Calculated properties

## Ba₂TiTaO₆ (P4/mmm)
SevenNet-l3i5 (machine-learned potential) results
cell volume (10 atoms): 137.5 Å³
volume per atom: 13.75 Å³

## MgCdZn₂O₄ (Pm)
PET-OMat-S (machine-learned potential) results
volume of the unit cell: 107.4 Å³
number of atoms in the cell: 8
volume per atom: 13.42 Å³

## Cd4SeTe3 (Cm)
PET-OMat-S (machine-learned potential) results
unit cell volume: 555.1 Å³
number of formula units Z: 2

## BaCoGaN₂ (P2₁)
r2SCAN results
volume of the conventional unit cell (Z = 14): 1231 Å³